First-principles data

- cubic ZnO (zinc(II) oxide) (space group F-43m, no. 216), +2.4% biaxial strain in the (001) plane, other dimensions held: r2SCAN calculated band-gap energy 1.05 eV [measured: unstrained ZnO (zinc blende, F-43m): band gap 3.27 eV]
- Y2MgMnO6 (space group P21/c): PBE calculated band-gap energy 2.10 eV
- monoclinic KAgFe2Te4 (space group P2, no. 3): HSE06 calculated band-gap energy 1.17 eV
- rhombohedral Cs4CaF6 (space group R-3c, no. 167): HSE06 calculated band-gap energy 7.49 eV
- orthorhombic Li2B4O7 (dilithium tetraborate) (space group Imm2, no. 44): HSE06 calculated band-gap energy 6.29 eV [measured: Li2B4O7 (I41cd): optical gap 7.3 eV (absorption edge)]
- monoclinic Al2S3 (aluminium sulphide) (space group Cc, no. 9): DD-r2SCANH calculated band-gap energy 4.81 eV [measured: Al2S3 (α, P61): band gap 4.1 eV (300 K)]
- tetragonal Nb4CN3 (space group P4/mmm, no. 123): PBE calculated band-gap energy 0.00 eV
- elpasolite Rb2KBiF6: HSE06 calculated band-gap energy 6.13 eV